Simulation summary

Crystal	Symmetry	Functional	Remark	Result
melt-quenched amorphous Ti–Hf–Al–O (17.2 at.% Ti, 11.3 at.% Hf, 5.8 at.% Al and 65.7 at.% O)	-	r2SCAN+rVV10	a learned potential made the glass; this method failed its lab check; its conductivities tend to be low	Allen-Feldman thermal conductivity (100 K) 0.430 W/(m K); Allen-Feldman thermal conductivity (150 K) 0.647 W/(m K); Allen-Feldman thermal conductivity (200 K) 0.814 W/(m K); Allen-Feldman thermal conductivity (250 K) 0.937 W/(m K); Allen-Feldman thermal conductivity (400 K) 1.14 W/(m K); Allen-Feldman thermal conductivity (500 K) 1.20 W/(m K)
Cu2FeO7Rh3	R3m	HSE	-	formation energy -1.0 eV per atom